Computed values

CdAlSbS [R3m] by r²SCAN+rVV10 => unit-cell volume (hexagonal axes, 12 atoms) 324.0 Å³
BaLa2PdO5 [P4/mbm] by r2SCAN meta-GGA => volume of the unit cell 281.7 Å³, number of formula units Z 2